According to r2SCAN+rVV10, SrCaAs2 (P-62m, #189) has a highest phonon frequency of 249 cm-1, a mean phonon frequency of 143 cm-1, a Debye temperature of the mean phonon frequency of 274 K, a widest phonon gap of 0 cm-1, a zero point energy of 26.5 meV/atom and an isochoric specific heat at 298 K of 0.344 J/(g K).

According to r2SCAN meta-GGA, Pd5Bi2Se2 (C2/m, #12) has a volume of 22.5 Å³/atom.

According to r2SCAN meta-GGA, Y2Pt2Ga3 (C2/m) has an electrons per atom (filled shells, Ga 4p) of 2.3 and a band centre from the Fermi level (filled shells, Ga 4p) of -3.31 eV.

According to r2SCAN meta-GGA, Cr4Ge2CN (P-3m1, #164) (alternating spin-up and spin-down (11-20) planes) has a density of 6.754 g/cm³ and a mean distance to the nearest neighbour of 2.159 Å.

At the r2SCAN meta-GGA level, Rb2Cu(CO3)2 (C2/m, #12) shows a volume of 15.3 Å³/atom.

At the r2SCAN meta-GGA level, KMg4(PO4)3 (Pnnm, #58) shows an electron mass (along a) of 0.49 m_e, an electron mass (along c) of 0.49 m_e and an electron mass (along b) of 0.53 m_e.

At the r2SCAN + spin-orbit coupling level, hole transport in AgZnAsS3 (Cc, #9) shows a Seebeck coefficient at 600 K (doping 1e+18 per cm³) of 710 μV/K, a Seebeck coefficient at 600 K (doping 1e+19 per cm³) of 512 μV/K, a Seebeck coefficient at 600 K (doping 1e+20 per cm³) of 316 μV/K and a Seebeck coefficient at 600 K (doping 1e+21 per cm³) of 136 μV/K.

At the r2SCAN+rVV10 level, amorphous Sn0.5Si0.3W0.2O2.2 (remark: a learned potential made the glass; this method failed its lab check; its conductivities tend to be low) shows a Allen-Feldman thermal conductivity (100 K) of 0.310 W/(m K), a Allen-Feldman thermal conductivity (150 K) of 0.395 W/(m K), a Allen-Feldman thermal conductivity (200 K) of 0.449 W/(m K), a Allen-Feldman thermal conductivity (250 K) of 0.487 W/(m K), a Allen-Feldman thermal conductivity (400 K) of 0.555 W/(m K) and a Allen-Feldman thermal conductivity (500 K) of 0.578 W/(m K).

According to r2SCAN+rVV10, CaYAsSe (R3m, #160) has an elastic constant (C11) of 125 GPa, an elastic constant (C12) of 31.9 GPa, an elastic constant (C13) of 38.4 GPa, an elastic constant (C33) of 110 GPa, an elastic constant (C44) of 50.9 GPa and an elastic constant (C14) of 11.4 GPa.

At the r2SCAN shifted to the HSE06 gap level, K2BiF5 (Pnma, #62) shows a refractive index at 589 nm (along a) of 1.57, a refractive index at 589 nm (along b) of 1.58 and a refractive index at 589 nm (along c) of 1.59.

According to r2SCAN + spin-orbit coupling, Cu2MnAlSe4 (I-4, #82) has a spin magnetisation of 0.26 T.

At the r2SCAN + spin-orbit coupling level, hole transport in LuIr3B2 (P6/mmm, #191) (remark: The undoped crystal's own electrons and holes change the coefficient by 10 μV/K or more up to 10²¹ per cm³ at 300 K, up to 10²¹ at 600 K and up to 10²¹ at 900 K, and the second set's often at heavier doping and lower temperature too. Those values, of which some even have their sign reversed, hang on the overlap, and on giving electrons and holes the same relaxation time. r2SCAN can close a real gap) shows a Seebeck coefficient at 900 K (doping 1e+18 per cm³) of -29 μV/K, a Seebeck coefficient at 900 K (doping 1e+19 per cm³) of -29 μV/K, a Seebeck coefficient at 900 K (doping 1e+20 per cm³) of -29 μV/K and a Seebeck coefficient at 900 K (doping 1e+21 per cm³) of -29 μV/K.